{"compound": "β-Ga2O3", "method": "MACE-MPA-0 (machine-learned potential)", "unit cell volume (20 atoms) [Å³]": 218.6}
{"compound": "monoclinic Ta3Nb4VC2N6", "space_group": "Cm", "method": "r²SCAN", "volume of the unit cell (32 atoms) [Å³]": 342.9}
{"compound": "Hg2ZnTe3", "space_group": "I-4m2", "method": "PET-OMAD-S (machine-learned potential)", "volume of the conventional unit cell [Å³]": 387.5, "number of atoms in the cell": 12}
{"compound": "rhombohedral HfTi2Mo3C6", "space_group": "R3m", "method": "r²SCAN", "unit cell volume (hexagonal axes) [Å³]": 378.4, "number of formula units Z": 3}
{"compound": "Ba5Bi2O2", "space_group": "P4/mmm", "method": "r²SCAN", "volume of the unit cell [Å³]": 310.6, "number of formula units Z": 1, "volume per atom [Å³]": 34.51}
{"compound": "lithium niobate-type MgGeO3", "method": "r²SCAN", "unit cell volume (hexagonal axes) [Å³]": 283.5, "number of atoms in the cell": 30}
{"compound": "TaC", "space_group": "P63/mmc", "method": "GGA-PBE", "unit-cell volume [Å³]": 52.28, "number of atoms in the cell": 4, "volume per atom [Å³]": 13.07}
{"compound": "NbRu2Al", "space_group": "Fm-3m", "method": "rev-vdW-DF2", "cell volume V (16 atoms) [Å³]": 234.3}
{"compound": "tetragonal Ga4GeAs2Te", "space_group": "I-42m", "method": "r2SCAN+rVV10", "unit cell volume [Å³]": 388.6, "number of formula units Z": 2}
{"compound": "TiNbGe4", "space_group": "F222", "method": "GGA-PBEsol", "unit cell volume (24 atoms) [Å³]": 376.3}
{"compound": "In3N2", "space_group": "C2/m", "method": "rVV10", "unit cell volume [Å³]": 162.9, "number of formula units Z": 2}
{"compound": "Cs2LiRhF6", "space_group": "Fm-3m", "method": "HSE", "unit cell volume (Z = 4) [Å³]": 639.7}
{"compound": "HfTiNb2Co2Si4", "space_group": "Cm", "method": "GGA-PBEsol", "volume of the conventional unit cell [Å³]": 282.2, "number of atoms in the cell": 20}
{"compound": "tetragonal Y3Si6N11", "space_group": "P4bm", "method": "GGA-PBEsol", "unit-cell volume (40 atoms) [Å³]": 473.9}
{"compound": "orthorhombic YPdZn", "space_group": "Cmcm", "method": "PET-OMAD-S (machine-learned potential)", "unit cell volume [Å³]": 226.3, "number of atoms in the cell": 12}
{"compound": "cubic Nb3Mo4Pd", "space_group": "Im-3m", "method": "rev-vdW-DF2", "unit cell volume [Å³]": 259.8, "number of formula units Z": 2}
{"compound": "Rh2O3(II)-type In2O3", "method": "GGA-PBEsol", "unit-cell volume [Å³]": 247.6, "number of atoms in the cell": 20}
{"compound": "orthorhombic BiMg2GaN4", "space_group": "Pmn2_1", "method": "r²SCAN", "unit cell volume (16 atoms) [Å³]": 215.8}
{"compound": "1T-TaS2", "space_group": "P-3m1", "method": "PBE+D3(BJ)", "cell volume (3 atoms) [Å³]": 55.43, "volume per atom [Å³]": 18.48}
{"compound": "trigonal MgPbSnTe3", "space_group": "P3m1", "method": "r²SCAN", "volume of the unit cell [Å³]": 187.7, "number of atoms in the cell": 6, "volume per atom [Å³]": 31.28}
{"compound": "Au2AgSn", "space_group": "I-4m2", "method": "GGA-PBEsol", "cell volume V (8 atoms) [Å³]": 146.8, "volume per atom [Å³]": 18.35}
{"compound": "monoclinic AlInSi2O7", "space_group": "C2", "method": "r2SCAN+rVV10", "unit cell volume [Å³]": 233.0, "number of formula units Z": 2}
{"compound": "tetragonal TaCo4Al3", "space_group": "I4/mmm", "method": "r²SCAN", "unit-cell volume (Z = 2) [Å³]": 195.2}
{"compound": "Sr3CrN4", "space_group": "Pbca", "method": "r²SCAN", "unit-cell volume (64 atoms) [Å³]": 1092}
{"compound": "PbO2", "space_group": "I41/amd", "method": "r²SCAN", "unit cell volume (Z = 4) [Å³]": 192.1, "volume per atom [Å³]": 16.01}
{"compound": "trigonal MgZn3O4", "space_group": "P3m1", "method": "PET-MAD-S 1.6 (machine-learned potential)", "volume of the conventional unit cell [Å³]": 94.39, "number of atoms in the cell": 8, "volume per atom [Å³]": 11.80}
{"compound": "cubic ScCu2Zn", "space_group": "Fm-3m", "method": "PET-OMAD-S (machine-learned potential)", "unit cell volume [Å³]": 225.6, "number of atoms in the cell": 16}
{"compound": "tetragonal YTaO4", "space_group": "P4/nbm", "method": "GGA-PBEsol", "unit cell volume (Z = 2) [Å³]": 142.9, "volume per atom [Å³]": 11.91}
{"compound": "MgCd2HgSe4", "space_group": "I-42m", "method": "GGA-PBEsol", "unit-cell volume [Å³]": 444.2, "number of atoms in the cell": 16}
{"compound": "LaCr2Si2C", "space_group": "P4/mmm", "method": "HSE", "cell volume V [Å³]": 85.35, "number of formula units Z": 1}
{"compound": "Y3InRh4O12", "space_group": "R3", "method": "r²SCAN", "cell volume V (hexagonal axes) [Å³]": 709.2, "number of formula units Z": 3, "volume per atom [Å³]": 11.82}
{"compound": "CaNiN2", "space_group": "Pccm", "method": "r²SCAN", "volume of the conventional unit cell [Å³]": 1306, "number of formula units Z": 18}